Calculated properties

compound, space group, functional, result
barium metaniobate, P4/mmm, MACE-MPA-0 (machine-learned potential), unit cell volume (9 atoms) 133.3 Å³
TiNb2AlC2, P6_3/mmc, r2SCAN, unit cell volume 156.8 Å³; number of formula units Z 2